DFT results

Calculations on Al$_{\mathrm{Zn}}$ in Cu$_{4}$CdZnSn$_{2}$S$_{8}$ in P$\bar{4}$2m (growth conditions giving the lowest defect formation energy) with r2SCAN with HSE06 band edges yield a defect formation energy of the +1 charge state for E$_{F}$ at the valence band edge of -0.14 eV and a defect formation energy of the 0 charge state for E$_{F}$ at the valence band edge of 0.98 eV.
Calculations on O on S's site in ZrP2S6 in P42/m (site 8k at 0.21 0.31 0.18, in the growth that favours it most) with r2SCAN with HSE06 band edges yield a defect formation energy of the +1 charge state for E$_{F}$ at the valence band edge of 0.28 eV, a defect formation energy of the 0 charge state for E$_{F}$ at the valence band edge of 0.41 eV and a defect formation energy of the -2 charge state for E$_{F}$ at the valence band edge of 5.53 eV.
Calculations on Mg$_{\mathrm{i}}$ in Cu$_{2}$MgO$_{4}$ in I4$_{1}$/a (host decomposition products as atomic reservoirs) with r2SCAN with HSE06 band edges (remark: further charges may be stable) yield a defect formation energy of the +2 charge state for E$_{F}$ at the valence band edge of 0.73 eV.
With r2SCAN with HSE06 band edges, we obtain for Al$_{\mathrm{Zn}}$ in Mg$_{3}$ZnO$_{4}$ in Cmmm (growth conditions giving the lowest defect formation energy) a defect formation energy of the +1 charge state for E$_{F}$ at the valence band edge of -2.84 eV and a defect formation energy of the 0 charge state for E$_{F}$ at the valence band edge of 2.42 eV.
Calculations on Sn on Sb's site in La3SbS6 in Cmc21 (in the growth that favours it most) with r2SCAN+rVV10 with HSE06 band edges yield a defect formation energy of the +1 charge state for E$_{F}$ at the valence band edge of -0.29 eV and a defect formation energy of the 0 charge state for E$_{F}$ at the valence band edge of 0.33 eV.
Calculations on V$_{\mathrm{Mg}}$ in MgZn$_{3}$S$_{4}$ in P$\bar{4}$3m (growth conditions giving the lowest defect formation energy) with r2SCAN with HSE06 band edges (remark: further charges may be stable) yield a defect formation energy of the +4 charge state for E$_{F}$ at the valence band edge of 0.92 eV, a defect formation energy of the +3 charge state for E$_{F}$ at the valence band edge of 0.81 eV, a defect formation energy of the +2 charge state for E$_{F}$ at the valence band edge of 0.94 eV, a defect formation energy of the 0 charge state for E$_{F}$ at the valence band edge of 2.59 eV, a defect formation energy of the -1 charge state for E$_{F}$ at the valence band edge of 3.42 eV and a defect formation energy of the -2 charge state for E$_{F}$ at the valence band edge of 5.02 eV.
Calculations on V$_{\mathrm{Zn}}$ in ZnSn$_{2}$O$_{5}$ in Cmcm (growth conditions giving the lowest defect formation energy) with r2SCAN with HSE06 band edges (remark: further charges may be stable) yield a defect formation energy of the +2 charge state for E$_{F}$ at the valence band edge of 2.73 eV, a defect formation energy of the 0 charge state for E$_{F}$ at the valence band edge of 3.40 eV, a defect formation energy of the -1 charge state for E$_{F}$ at the valence band edge of 4.82 eV and a defect formation energy of the -2 charge state for E$_{F}$ at the valence band edge of 6.57 eV.
With r2SCAN with HSE06 band edges, we obtain for F$_{\mathrm{S}}$ in SrAg$_{2}$SiS$_{4}$ in I222 (growth conditions giving the lowest defect formation energy) a defect formation energy of the +1 charge state for E$_{F}$ at the valence band edge of 0.87 eV, a defect formation energy of the 0 charge state for E$_{F}$ at the valence band edge of 2.24 eV and a defect formation energy of the -1 charge state for E$_{F}$ at the valence band edge of 2.92 eV.
Calculations on Li on Mg's site in MgSn2O5 in Cmcm (in the growth that favours it most) with r2SCAN with HSE06 band edges (remark: further charges may be stable) yield a defect formation energy of the +1 charge state for E$_{F}$ at the valence band edge of 0.71 eV, a defect formation energy of the 0 charge state for E$_{F}$ at the valence band edge of 1.64 eV and a defect formation energy of the -1 charge state for E$_{F}$ at the valence band edge of 3.25 eV.
With r2SCAN with HSE06 band edges, we obtain for P$_{\mathrm{Se}}$ in ternary skutterudite Rh$_{2}$Ge$_{3}$Se$_{3}$ in R$\bar{3}$ (Wyckoff position 18f (0.02, 0.19, 0.33), at the chemical potential limit most favorable to the defect) a defect formation energy of the 0 charge state for E$_{F}$ at the valence band edge of 0.40 eV and a defect formation energy of the -1 charge state for E$_{F}$ at the valence band edge of 0.40 eV.
Calculations on H$_{\mathrm{i}}$ in magnesium imide in P6/m (host decomposition products as atomic reservoirs) with r2SCAN with HSE06 band edges yield a defect formation energy of the +1 charge state for E$_{F}$ at the valence band edge of -1.57 eV and a defect formation energy of the -1 charge state for E$_{F}$ at the valence band edge of 4.12 eV.
Calculations on interstitial H in monoclinic LaTaO4 in P21/c (in the growth that favours it most) with r2SCAN with HSE06 band edges yield a defect formation energy of the +1 charge state for E$_{F}$ at the valence band edge of -2.46 eV and a defect formation energy of the -1 charge state for E$_{F}$ at the valence band edge of 5.75 eV.
With r2SCAN with HSE06 band edges, we obtain for F$_{\mathrm{O}}$ in Ag$_{6}$SiO$_{4}$(SeO$_{4}$) in I4$_{1}$/amd (lattice site 16h, frac. coords 0 0.06 0.82, host decomposition products as atomic reservoirs) (remark: further charges may be stable) a defect formation energy of the +1 charge state for E$_{F}$ at the valence band edge of 0.52 eV.
Calculations on N on O's site in Bi3ScO6 in R-3 (site 18f at 0.02 0.17 0.88, in the growth that favours it most) with r2SCAN with HSE06 band edges (remark: further charges may be stable) yield a defect formation energy of the +1 charge state for E$_{F}$ at the valence band edge of 2.40 eV, a defect formation energy of the 0 charge state for E$_{F}$ at the valence band edge of 3.42 eV and a defect formation energy of the -1 charge state for E$_{F}$ at the valence band edge of 4.43 eV.
With r2SCAN with HSE06 band edges, we obtain for V$_{\mathrm{Ga}}$ in BaSr$_{2}$GaO$_{4}$F in I4/mcm (growth conditions giving the lowest defect formation energy) a defect formation energy of the -3 charge state for E$_{F}$ at the valence band edge of 10.03 eV.
Calculations on C on As's site in orthorhombic SiAs2 in Pbam (site 4h at 0.05 0.89 0.5, in the growth that favours it most) with r2SCAN+rVV10 with HSE06 band edges yield a defect formation energy of the +1 charge state for E$_{F}$ at the valence band edge of 2.82 eV, a defect formation energy of the 0 charge state for E$_{F}$ at the valence band edge of 2.25 eV and a defect formation energy of the -1 charge state for E$_{F}$ at the valence band edge of 2.56 eV.